{"formula": "monoclinic AgSe2Te3Y6", "sg": "C2/m, #12", "xc": "r2SCAN+rVV10", "electrons per atom (filled shells, Te 5p)": 4.5, "band centre from the Fermi level (filled shells, Te 5p) [eV]": -4.30, "electrons per atom (filled shells, Se 4p)": 4.6, "band centre from the Fermi level (filled shells, Se 4p) [eV]": -5.00}